Within r2SCAN+U, trigonal NpAm2O6 [P-3m1] is found to have a distance to the convex hull of 7 meV atom⁻¹, a density of states at the Fermi level of 0.58 per eV per atom, a Sommerfeld parameter γ from the bare DOS at E_F of 12.24 mJ/(mol K²), a density of 11.53 g/cm^3 and a total DOS at the Fermi energy calculated with SOC of 0.67 per eV per atom.
hexagonal Pd2Ni3In3 [P-62m] was studied in PBEsol+DMFT, where its electronic heat capacity coefficient equals 12.032 mJ/(mol K²).
Within r2SCAN, trigonal TiPtZn [P-3m1] is found to have a distance to the convex hull of 10 meV atom⁻¹, a cohesive energy per atom of 4.72 eV/atom, a density of states at the Fermi level of 0.30 per eV per atom, a Sommerfeld parameter γ from the bare DOS at E_F of 2.13 mJ/(mol K²), a density of 11.2 g/cm^3 and a formation energy with SOC of -0.766 eV/atom.
tetragonal ScRu2RhC [P4/mmm] was studied in r2SCAN, where its distance to the convex hull equals 35 meV atom⁻¹, its cohesive energy per atom equals 6.33 eV/atom, its density of states at the Fermi level equals 0.37 per eV per atom, its Sommerfeld parameter γ from the bare DOS at E_F equals 4.40 mJ/(mol K²) and its density equals 9.01 g/cm^3.